First-principles data

r²SCAN predicts that hexagonal ordered Ta1.5Nb0.5S3 (P6322) has a minimum tantalum–sulfur bond distance d_min of 2.47 Å and a minimum niobium–sulfur bond distance d_min of 2.52 Å.

r²SCAN+rVV10 predicts that rhombohedral Li2ReCl6 (R-3) has a minimum rhenium–chlorine bond distance d_min of 2.37 Å and a minimum lithium–chlorine bond distance d_min of 2.52 Å.

r²SCAN gives tetragonal MgRh5In4 (P4/mmm) a minimum rhodium–indium bond distance d_min of 2.72 Å and a minimum magnesium–rhodium bond distance d_min of 2.73 Å.

r²SCAN gives tetragonal CaCu2GaS4 (I-42m) a minimum gallium–sulfur bond distance d_min of 2.27 Å, a minimum copper–sulfur bond distance d_min of 2.34 Å and a minimum calcium–sulfur bond distance d_min of 2.92 Å.